Calculated properties

hexagonal cupric selenide by PBE → unit cell volume 246.5 Å³, number of formula units Z 6
NaAmS2 in R-3m by r²SCAN → unit cell volume (hexagonal axes) 284.3 Å³, number of atoms in the cell 12
beta-quartz germanium(IV) oxide by PBE+D3 → unit cell volume 152.0 Å³, number of formula units Z 3
K2(AsF6)F in C2/m by r²SCAN → unit cell volume 630.8 Å³, number of formula units Z 4, volume per atom 15.77 Å³
RuCoB2 in P21/m by MACE-MPA-0 (machine-learned potential) (remark: doubtful: it relaxed to a cell whose proportions differ from the given one's by over 8%) → unit cell volume 70.98 Å³, number of formula units Z 2
Na2TaSbO6 in R-3 by PBE → unit cell volume (hexagonal axes) 361.4 Å³, number of atoms in the cell 30, volume per atom 12.05 Å³
K2Hf(BO3)2 in R-3m by r²SCAN → unit cell volume (hexagonal axes) 420.1 Å³, number of formula units Z 3, volume per atom 12.73 Å³
Zr2Ti2NbN5 in Immm by PBEsol → unit cell volume 211.8 Å³, number of atoms in the cell 20